{"formula": "V3O7", "sg": "C2/c, no. 15", "xc": "r2SCAN+U", "V a-axis RMS displacement at 298 K [Å]": 0.077, "u_rms(V) along b at 298 K [Å]": 0.063, "u_rms of V along c at 298 K [Å]": 0.069, "O a-axis RMS displacement at 298 K [Å]": 0.108, "u_rms(O) along b at 298 K [Å]": 0.097, "u_rms of O along c at 298 K [Å]": 0.099}
{"formula": "junction between LaSc0.5Ga0.5O3 and CaSn0.75Zr0.25O3 (substrate: LaSc0.5Ga0.5O3(001))", "xc": "a dielectric-dependent hybrid with spin–orbit coupling", "ΔEv (first layer relative to the second layer) [eV]": 0.899, "theoretical energy gap of the first layer [eV]": 6.556, "theoretical energy gap of the second layer [eV]": 5.736}
{"formula": "La2Ti2O5Se2", "sg": "C2/m, no. 12", "xc": "HSE06 with spin–orbit coupling", "intrinsic carrier concentration at 900 K [cm⁻³]": 1.2e+16}
{"formula": "c-BN", "case": "carbon-carbon pair (C_B–C_B)", "xc": "HSE06", "defect magnetic moment μ in the q = +2 state [μB]": 0, "defect magnetic moment μ in the q = +1 state [μB]": 1, "defect magnetic moment μ in the q = 0 state [μB]": 0}